DFT results

Q: What does r²SCAN+U give for Ba$_2$V$_3$HP$_6$O$_{22}$ in P$\bar{1}$?
A: The bulk modulus K is 77 GPa.

Q: What does DFT-r2SCAN give for Rh9Ir2Cu in P4/mmm?
A: The bulk modulus K is 283 GPa.

Q: What does DFT-r2SCAN give for FeNiBeSi in F$\bar{4}$3m?
A: The bulk modulus K is 198 GPa.

Q: What does r²SCAN+rVV10 give for HgCd$_2$Te$_3$ in Cmc2$_1$?
A: The bulk modulus K is 43 GPa.

Task: estimate the DFT-PBEsol result for NbZr$_2$Ru$_4$Ge$_2$Si$_2$ in Immm.
Answer: bulk modulus K 205 GPa

Q: What does r²SCAN+rVV10 give for CuH$_{10}$C$_{10}$P$_2$O$_2$I in C2?
A: The bulk modulus K is 12 GPa.

Q: What does DFT-r2SCAN give for K3OsNb2O9 in Cmcm?
A: The bulk modulus K is 200 GPa.

Q: What does PET-MAD-S 1.6 (machine-learned potential) give for CaMgSe$_2$ in R$\bar{3}$m?
A: The bulk modulus K is 58 GPa.

Task: estimate the DFT-r2SCAN result for Fe$_8$Zn in I4/mmm.
Answer: bulk modulus K 163 GPa

Q: What does DFT-r2SCAN give for CaIr$_4$Sb$_{12}$ in Im$\bar{3}$?
A: The bulk modulus K is 102 GPa.

Q: What does DFT-r2SCAN give for LiZr$_4$Te$_8$ in C2/m?
A: The bulk modulus K is 25 GPa.

Q: What does DFT-r2SCAN give for BaRu$_2$Si$_2$ in Fddd?
A: The bulk modulus K is 116 GPa.

Task: estimate the DFT-r2SCAN result for Ag$_2$W$_2$O$_7$ in P$\bar{1}$.
Answer: bulk modulus K 66 GPa

Task: estimate the MACE-MPA-0 (machine-learned potential) result for AuRhO2 in P63/mmc.
Answer: bulk modulus K 141 GPa

Task: estimate the r²SCAN+D4 result for beta-brass (CuZn).
Answer: bulk modulus K 142 GPa
Experimentally, CuZn (Pm-3m) has a bulk modulus of 116 GPa.

Q: What does DFT-r2SCAN give for Ga$_2$MoO$_6$ in P4$_2$/mnm?
A: The bulk modulus K is 220 GPa.

Task: estimate the r²SCAN+rVV10 result for K3V5O14 in P-1.
Answer: bulk modulus K 22 GPa

Q: What does DFT-r2SCAN give for Ba$_2$ZnGe$_2$O$_7$ in P$\bar{4}$2$_1$m?
A: The bulk modulus K is 84 GPa.

Task: estimate the DFT-r2SCAN result for CoAgSn$_6$ in R$\bar{3}$.
Answer: bulk modulus K 61 GPa

Q: What does DFT-r2SCAN give for K$_3$Nb(O$_2$)$_4$ in I$\bar{4}$2m?
A: The bulk modulus K is 38 GPa.

Task: estimate the DFT-PBEsol result for Sr$_2$AuSb in P4/mmm.
Answer: bulk modulus K 42 GPa

Task: estimate the PET-OMat-S (machine-learned potential) result for FePtNi$_2$ in P4/mmm.
Answer: bulk modulus K 163 GPa

Q: What does DFT-r2SCAN give for Y$_4$Ag$_3$Au in P4/mmm?
A: The bulk modulus K is 78 GPa.

Q: What does DFT-r2SCAN give for CaCoSn$_2$ in Cmcm?
A: The bulk modulus K is 59 GPa.